Computed values

r2SCAN predicts that As2 Ca1 Ni1 [I$\bar{4}$m2, No. 119] has a Re(ε) at 633 nm of 4.8 and an ε$_2$ at 633 nm of 12.